{"formula": "CoMn", "sg": "P3m1", "xc": "PBEsol+DMFT", "Sommerfeld parameter γ [mJ/(mol K²)]": 13.560}
{"formula": "Ag3Au7Al2", "sg": "P-1", "xc": "r²SCAN", "formation energy relative to the convex hull [meV per atom]": 59, "cohesive energy Ec [eV per atom]": 3.45, "DOS(EF) [per eV per atom]": 0.28, "γ_band [mJ/(mol K²)]": 7.8, "ρ_calc [g/cm^3]": 13.32, "formation energy with SOC [eV per atom]": -0.148}